Q: What does r²SCAN give for LiEu2Pt3 in R-3m?
A: The magnetization M is 2.35 μ_B/atom.